r²SCAN run on Cu2ZnSbS4 [I-42m, no. 121] finished: absorption of a small sphere in water (400 to 700 nm) = 8.0 μm²/μm³, absorption of a small sphere in water (700 to 1350 nm) = 4.9 μm²/μm³
r²SCAN run on BaCa2Au2 [I4/mmm] finished: absorption of a small sphere in water (400 to 700 nm) = 60 μm²/μm³, absorption of a small sphere in water (700 to 1350 nm) = 5.0 μm²/μm³
r²SCAN run on Ti6NSe2 [C2/m] finished: absorption of a small sphere in water (400 to 700 nm) = 15 μm²/μm³, absorption of a small sphere in water (700 to 1350 nm) = 4.5 μm²/μm³
r²SCAN run on Nb3C2As [P63/mmc] finished: absorption of a small sphere in water (400 to 700 nm) = 16 μm²/μm³, absorption of a small sphere in water (700 to 1350 nm) = 4.1 μm²/μm³
r²SCAN run on ZrPd9Sn2 [P4/mmm, no. 123] finished: absorption of a small sphere in water (400 to 700 nm) = 13 μm²/μm³, absorption of a small sphere in water (700 to 1350 nm) = 3.0 μm²/μm³